Formula & Space group & System & Functional & Remark & Result \\
\hline
double perovskite MoMnBa$_{2}$O$_{6}$ & - & - & r²SCAN+U & - & bulk over shear modulus 1.95; longitudinal sound speed 5.98 km/s; transverse sound speed 3.30 km/s; mean sound speed 3.68 km/s; Debye temperature 457 K; minimum lattice thermal conductivity 1.2 W/(m K) \\
PtCo$_{7}$ & Fm$\bar{3}$m, cubic & under biaxial strain of +2% in the (001) plane & PET-OMat-S (machine-learned potential) & - & volume 11.8 Å³ per atom \\
Ti12Al3Ge & Pmmm & - & r²SCAN & - & energy of formation -0.28 eV per atom \\
Sr$_{2}$SnO$_{4}$ (strontium orthostannate) & Cmce, orthorhombic & native oxygen interstitial (O$_{i}$) & r²SCAN with HSE06 band edges & further charges may be stable & zero phonon line (hole capture at charge -2) 2.84 eV; relaxation energy (hole capture at charge -2) 1.22 eV; mean phonon energy (hole capture at charge -2) 33 meV; lower bound on the Huang Rhys factor (hole capture at charge -2) 37.0; classical barrier to nonradiative capture (hole capture at charge -2) 0.54 eV; emission peak if radiative (hole capture at charge -2) 1.62 eV \\
MgZn3Se4 & C2/m & - & optPBE-vdW & - & volume 20.7 Å³ per atom \\
Sc4CoTe & P21/m & - & r²SCAN & - & resistivity times mean free path along worst axis 63.8 ×10⁻¹⁶ Ω m² \\
CuAgPO$_{4}$ & I$\bar{4}$, tetragonal & T/K = 300 & r²SCAN & - & lattice thermal conductivity (a) 2.5 W/(m K); lattice thermal conductivity (b) 2.5 W/(m K); lattice thermal conductivity (c) 1.2 W/(m K) \\
Sn$_{2}$In$_{3}$CoCa$_{3}$ & P$\bar{6}$2m, hexagonal & neutral tin on the calcium site (SnCa), 27-atom cell, chemical potentials of the pure elements & PBEsol & - & defect formation energy 0.92 eV \\
tarbuttite (zinc hydroxyphosphate) & - & - & r²SCAN & - & hole mass (at 10° from [1−11]) 2.0 m_e; hole mass (at 18° from [011]) 3.9 m_e; hole mass (at 19° from [10−1]) 18 m_e \\
CrCuRbCl$_{6}$ & C2, monoclinic & - & r²SCAN+U+rVV10 & - & volume 26.8 Å³ per atom \\
cubic LuPd (110)/tetragonal YPO$_{4}$ (110) junction & - & - & r²SCAN+rVV10 & - & shortest distance across 2.16 Å; interface dipole 0.01 eV \\
Fe$_{7}$Mn & I4/mmm, tetragonal & - & r²SCAN & - & vibrational free energy (50 K) 37 meV/atom; vibrational free energy (100 K) 35 meV/atom; vibrational free energy (200 K) 21 meV/atom; vibrational free energy (298 K) -3 meV/atom; vibrational free energy (600 K) -120 meV/atom; vibrational free energy (1000 K) -334 meV/atom \\